First-principles data

crystal & symmetry & system & observed & functional & result \\
\hline
Mn2GaC MAX phase & - & - & - & r²SCAN & average volume per atom 11 Å³ per atom \\
trigonal ZrMo2O8 & P-31c & - & bulk modulus 17 GPa (α) & r²SCAN+rVV10 & compression modulus 35 GPa \\
La2Ir3PdSn4 & P-4m2 & - & - & r²SCAN & first-neighbor distance r(Ir–Sn) 2.58 angstrom; first-neighbor distance r(Pd–Sn) 2.65 angstrom; first-neighbor distance r(La–Ir) 3.46 angstrom \\
DyTiFe5Co6 & Imm2 & (121) facet & - & r²SCAN & surface energy per unit area 2.2 J m⁻² \\
Sr3PdSn3Bi2 & P-62m & - & - & r²SCAN+rVV10 & reflectance dip wavelength 670 nm; reflectance at the dip minimum 42 % \\
HfCo6Zn5 & Cmmm & - & - & r²SCAN & mean Hf Bader volume 12.6 Å^3; mean Co Bader volume 13.0 Å^3; mean Zn Bader volume 12.1 Å^3 \\
filled skutterudite CeFe4P12 & - & - & - & r²SCAN & mean vibrational wavenumber of the Ce sublattice 110 1/cm; mean vibrational wavenumber of the Fe sublattice 308 1/cm; mean vibrational wavenumber of the P sublattice 333 1/cm \\
TiTaRuAl5 & P4/mmm & - & - & PBEsol & average volume per atom 15 Å³ per atom \\
Mo2Co21B6 & Fm-3m & - & - & r²SCAN & m(Mo) -0.13 Bohr magnetons; m(B) -0.07 Bohr magnetons \\
BaCaSnO4 & Cmcm & - & - & PBEsol & heat of formation -2.4 eV per atom \\
Ni14RuGe & Amm2 & - & - & HSE06 & calculated band gap 0.0 eV \\
Ba3Ca2Ag4 & C2/m & - & - & r²SCAN & calculated band gap 0.0 eV \\
Ga4As3Sb & I-42m & - & - & PBEsol & heat of formation -0.3 eV per atom \\
USn & Pm-3m & - & - & PBEsol+SOC & D(E) averaged from about 0.2 eV below to about 0.2 eV above EF 2.928 states/eV per atom; largest on-site spin moment 2.369 Bohr magnetons; maximum magnitude of the site-projected orbital moment 2.200 Bohr magnetons \\
Ba2ZnBiSb & Cmc21 & positive charge carriers (holes) & - & HSE06+SOC & Seebeck coefficient at 600 K and a carrier concentration of 1e+18 cm⁻³ 152 uV/K; Seebeck coefficient at 600 K and a carrier concentration of 1e+19 cm⁻³ 262 uV/K; Seebeck coefficient at 600 K and a carrier concentration of 1e+20 cm⁻³ 125 uV/K \\
BaGa4O7 & P63/m & (10-10) facet, outermost layer BaGa2O4, subsurface Ga4O6 & - & r²SCAN & occupied surface-state energy referenced to the valence band top 0.43 eV; direction-averaged surface stress (tensile positive) 1.0 N/m \\